Calculations on Ba2YbTaO6 [Fm-3m] with PBE+D3 yield a conventional cell volume (40 atoms) of 596.0 Å³ and a volume per atom of 14.90 Å³.

With PET-OMat-S (machine-learned potential), we obtain for Co4NiPtGa6 [I4/mmm] a cell volume V of 303.5 Å³, a number of atoms in the cell of 24 and a volume per atom of 12.65 Å³.

Calculations on W2AgTe4 [P3m1] with vdW-DF3-opt2 yield a volume of the conventional unit cell (Z = 1) of 173.2 Å³.

With PBEsol, we obtain for Sr3ZnO4 [I-42m] a conventional cell volume (16 atoms) of 259.8 Å³.

Calculations on K2Hg2AsSb [P3m1] with PBEsol yield a conventional cell volume of 189.9 Å³ and a number of formula units Z of 1.

Calculations on SrEu2Zn [P4/mmm] with r2SCAN+rVV10 yield a unit cell volume of 144.6 Å³, a number of formula units Z of 1 and a volume per atom of 36.15 Å³.

With PBEsol, we obtain for Y6RhZn5 [Cmmm] a unit cell volume of 511.7 Å³ and a number of formula units Z of 2.

Calculations on CuFeSe2 (copper iron selenide) [P-42m] with r2SCAN+D3 (remark: D3 may have made this false) yield a unit cell volume of 165.9 Å³ and a number of formula units Z of 2.